Calculated properties

| Formula | Space group | Theory | Result |
|---|---|---|---|
| ordered Si0.5Sn0.5 | P-3m1, No. 164 | GGA-PBEsol | unit cell volume 105.9 Å³; number of atoms in the cell 4 |
| InGaO3 | R32, No. 155 | revPBE | unit cell volume (hexagonal axes) 360.8 Å³; number of formula units Z 6; volume per atom 12.03 Å³ |
| NaHgSc2Te4 | P4/mmm, No. 123 | GGA-PBEsol | volume of the conventional unit cell 212.5 Å³; number of atoms in the cell 8; volume per atom 26.56 Å³ |
| YCo2SiAs | I4mm | SevenNet-l3i5 (machine-learned potential) | unit cell volume (Z = 2) 152.7 Å³; volume per atom 15.27 Å³ |
| Sc3Sb2Se | Immm, No. 71 | r2SCAN+rVV10 | volume of the conventional unit cell (Z = 2) 282.0 Å³ |
| CdSb4O9 | P2/c, No. 13 | r²SCAN | volume of the unit cell (28 atoms) 382.2 Å³ |
| HfIrAl2 | Cmcm | r²SCAN | cell volume 268.3 Å³; number of formula units Z 4 |
| Ta2Nb6Ge | R-3 | r²SCAN | unit-cell volume (hexagonal axes, 27 atoms) 477.6 Å³ |